First-principles data

r2SCAN meta-GGA gives ScMg3Cu4 (P4/mmm) a ⟨q_Bader⟩(Sc) of 1.50 e, a ⟨q_Bader⟩(Mg) of 1.55 e and a ⟨q_Bader⟩(Cu) of -1.54 e.

r²SCAN+rVV10 gives RhSrB (P4/nmm, No. 129) a ⟨q_Bader⟩(Rh) of -0.52 e and a ⟨q_Bader⟩(B) of -0.50 e.

r2SCAN meta-GGA predicts that Sc6ReO12 (R-3) has a ⟨q_Bader⟩(Sc) of 2.11 e, a ⟨q_Bader⟩(Re) of 2.90 e and a ⟨q_Bader⟩(O) of -1.30 e.

r2SCAN meta-GGA predicts that Ba₂Si₅N₈ (Pmn2₁, No. 31) has a ⟨q_Bader⟩(Ba) of 1.47 e, a ⟨q_Bader⟩(Si) of 3.17 e and a ⟨q_Bader⟩(N) of -2.35 e.

r²SCAN+rVV10 gives C₁₅H₈O₇S (P1̄, No. 2) a ⟨q_Bader⟩(C) of 0.26 e, a ⟨q_Bader⟩(H) of 0.09 e, a ⟨q_Bader⟩(O) of -1.24 e and a ⟨q_Bader⟩(S) of 3.95 e.

r2SCAN meta-GGA gives SnAgLa₆ (I4/mmm, No. 139) a ⟨q_Bader⟩(La) of 0.46 e, a ⟨q_Bader⟩(Ag) of -1.17 e and a ⟨q_Bader⟩(Sn) of -1.60 e.

r²SCAN+rVV10 predicts that GdKTe₄ (P4/nbm, No. 125) has a ⟨q_Bader⟩(K) of 0.80 e, a ⟨q_Bader⟩(Gd) of 1.71 e and a ⟨q_Bader⟩(Te) of -0.63 e.

r2SCAN meta-GGA predicts that AlInPd₂ (P2₁, No. 4) has a ⟨q_Bader⟩(Pd) of -1.10 e, a ⟨q_Bader⟩(In) of 0.58 e and a ⟨q_Bader⟩(Al) of 1.62 e.

r2SCAN meta-GGA predicts that YRuGa4 (Pmma) has a ⟨q_Bader⟩(Y) of 1.65 e, a ⟨q_Bader⟩(Ru) of -1.07 e and a ⟨q_Bader⟩(Ga) of -0.14 e.

r2SCAN meta-GGA predicts that Al₈Cr₄Ce (I4/mmm, No. 139) has a ⟨q_Bader⟩(Ce) of 1.29 e, a ⟨q_Bader⟩(Cr) of -0.41 e and a ⟨q_Bader⟩(Al) of 0.04 e.

r2SCAN meta-GGA gives Nb₅Se₄ (I4/m, No. 87) a ⟨q_Bader⟩(Nb) of 0.85 e and a ⟨q_Bader⟩(Se) of -1.07 e.

r2SCAN meta-GGA predicts that Fe₁₄MnSi (Cmmm, No. 65) has a ⟨q_Bader⟩(Mn) of 0.29 e, a ⟨q_Bader⟩(Fe) of 0.01 e and a ⟨q_Bader⟩(Si) of -0.39 e.

r²SCAN+rVV10 gives SnLa₄AsTe₂ (P2/m, No. 10) a ⟨q_Bader⟩(La) of 1.57 e, a ⟨q_Bader⟩(Sn) of -1.78 e, a ⟨q_Bader⟩(As) of -1.78 e and a ⟨q_Bader⟩(Te) of -1.35 e.

r2SCAN meta-GGA gives AlNi₇As₂ (I4/mmm, No. 139) a ⟨q_Bader⟩(Ni) of -0.22 e, a ⟨q_Bader⟩(Al) of 2.01 e and a ⟨q_Bader⟩(As) of -0.24 e.

r2SCAN meta-GGA gives BaZnTi2O6 (C2/c) a ⟨q_Bader⟩(Ba) of 1.64 e, a ⟨q_Bader⟩(Zn) of 1.35 e, a ⟨q_Bader⟩(Ti) of 2.27 e and a ⟨q_Bader⟩(O) of -1.25 e.

r2SCAN meta-GGA predicts that Zn₂Ru₂CaB (P4/mmm, No. 123) has a ⟨q_Bader⟩(Ca) of 1.43 e, a ⟨q_Bader⟩(Ru) of -0.43 e, a ⟨q_Bader⟩(Zn) of -0.07 e and a ⟨q_Bader⟩(B) of -0.44 e.

r²SCAN+rVV10 gives Y₈SiAs₃Te₄ (R3̄m, No. 166) a ⟨q_Bader⟩(Y) of 1.73 e, a ⟨q_Bader⟩(Si) of -2.21 e, a ⟨q_Bader⟩(As) of -1.97 e and a ⟨q_Bader⟩(Te) of -1.43 e.

r²SCAN+rVV10 gives C15H8ClFO2 (P-1) a ⟨q_Bader⟩(C) of 0.17 e, a ⟨q_Bader⟩(H) of 0.09 e, a ⟨q_Bader⟩(O) of -1.19 e, a ⟨q_Bader⟩(Cl) of -0.25 e and a ⟨q_Bader⟩(F) of -0.69 e.

r2SCAN meta-GGA gives K₂Cs (P6₃/mmc, No. 194) a ⟨q_Bader⟩(Cs) of 0.48 e.

r2SCAN meta-GGA gives Nb12PtIn3 (Pmmm) a ⟨q_Bader⟩(Nb) of 0.37 e, a ⟨q_Bader⟩(Pt) of -2.02 e and a ⟨q_Bader⟩(In) of -0.81 e.

r2SCAN meta-GGA predicts that Pd₂Sb (Cmc2₁, No. 36) has a ⟨q_Bader⟩(Pd) of -0.26 e and a ⟨q_Bader⟩(Sb) of 0.53 e.

r2SCAN meta-GGA gives PtLi₄GeO₆ (C2, No. 5) a ⟨q_Bader⟩(Li) of 0.90 e, a ⟨q_Bader⟩(Pt) of 1.52 e, a ⟨q_Bader⟩(Ge) of 2.46 e and a ⟨q_Bader⟩(O) of -1.27 e.

r²SCAN+rVV10 gives NbBr2F2 (Immm) a ⟨q_Bader⟩(Nb) of 2.22 e, a ⟨q_Bader⟩(Br) of -0.45 e and a ⟨q_Bader⟩(F) of -0.66 e.

r²SCAN+U gives Li2UO3 (Cmmm) a ⟨q_Bader⟩(Li) of 0.90 e, a ⟨q_Bader⟩(U) of 2.51 e and a ⟨q_Bader⟩(O) of -1.44 e.

r²SCAN+rVV10 gives RuAg₆Cl₁₂ (R3̄, No. 148) a ⟨q_Bader⟩(Ag) of 0.72 e, a ⟨q_Bader⟩(Ru) of 1.40 e and a ⟨q_Bader⟩(Cl) of -0.47 e.

r²SCAN+U predicts that LiPbPuO5 (C2/c) has a ⟨q_Bader⟩(Li) of 0.91 e, a ⟨q_Bader⟩(Pb) of 1.49 e, a ⟨q_Bader⟩(Pu) of 2.77 e and a ⟨q_Bader⟩(O) of -1.03 e.

r2SCAN meta-GGA gives BiCu2O4 (I41/a) a ⟨q_Bader⟩(Bi) of 2.00 e, a ⟨q_Bader⟩(Cu) of 1.19 e and a ⟨q_Bader⟩(O) of -1.09 e.

r2SCAN meta-GGA gives Ir₂Rh₄Fe₃ (C2/m, No. 12) a ⟨q_Bader⟩(Fe) of 0.69 e, a ⟨q_Bader⟩(Rh) of -0.27 e and a ⟨q_Bader⟩(Ir) of -0.50 e.

r²SCAN+rVV10 gives UNd₂Se₅ (Pnma, No. 62) a ⟨q_Bader⟩(Nd) of 1.88 e, a ⟨q_Bader⟩(U) of 1.98 e and a ⟨q_Bader⟩(Se) of -1.15 e.

r²SCAN+U predicts that tetragonal rutile VO₂ has a ⟨q_Bader⟩(V) of 2.25 e and a ⟨q_Bader⟩(O) of -1.13 e.

r2SCAN meta-GGA predicts that Pd3InAl2 (P4/mmm) has a ⟨q_Bader⟩(Pd) of -1.41 e, a ⟨q_Bader⟩(In) of 0.51 e and a ⟨q_Bader⟩(Al) of 1.87 e.

r2SCAN meta-GGA predicts that Ag2ZnAl (Imm2) has a ⟨q_Bader⟩(Ag) of -0.57 e, a ⟨q_Bader⟩(Zn) of 0.05 e and a ⟨q_Bader⟩(Al) of 1.10 e.